DFT results

1. Ru5ZnSi4 in No. 123: hybrid DFT (HSE06) calculated band gap 0.0 eV